crystal & symmetry & functional & result \\
\hline
Zr$_{2}$Zn$_{3}$Al & Pmm2, #25 & r2SCAN meta-GGA & average Bader volume of Zr 15.9 Å³; average Bader volume of Zn 18.9 Å³; average Bader volume of Al 14.9 Å³ \\
Na2Tm2B2TeO10 & P21/c & r2SCAN meta-GGA & average Bader volume of Na 8.6 Å³; average Bader volume of Tm 12.1 Å³; average Bader volume of B 1.5 Å³; average Bader volume of Te 8.4 Å³; average Bader volume of O 14.6 Å³ \\
V$_{3}$Ru$_{5}$ & Pbam, #55 & r2SCAN meta-GGA & average Bader volume of V 8.9 Å³; average Bader volume of Ru 16.2 Å³ \\
KAgBaCl$_{4}$ & P2$_{1}$/m, #11 & r2SCAN+rVV10 & average Bader volume of K 21.7 Å³; average Bader volume of Ag 22.0 Å³; average Bader volume of Ba 26.4 Å³; average Bader volume of Cl 32.7 Å³ \\
LiCdInO$_{3}$ & P2$_{1}$/m, #11 & r2SCAN meta-GGA & average Bader volume of Li 3.4 Å³; average Bader volume of Cd 15.0 Å³; average Bader volume of In 11.5 Å³; average Bader volume of O 14.1 Å³ \\
BiCoFeO$_{5}$ & Pbam, #55 & r2SCAN+U & average Bader volume of Bi 15.3 Å³; average Bader volume of Co 7.0 Å³; average Bader volume of Fe 8.5 Å³; average Bader volume of O 11.7 Å³ \\
ZnAlPS & R3m & r2SCAN meta-GGA & average Bader volume of Zn 13.8 Å³; average Bader volume of Al 5.9 Å³; average Bader volume of P 32.9 Å³; average Bader volume of S 27.5 Å³ \\
Li2Cr2PaO7 & Cm & r2SCAN+U & average Bader volume of Li 3.0 Å³; average Bader volume of Cr 7.2 Å³; average Bader volume of Pa 16.1 Å³; average Bader volume of O 13.5 Å³ \\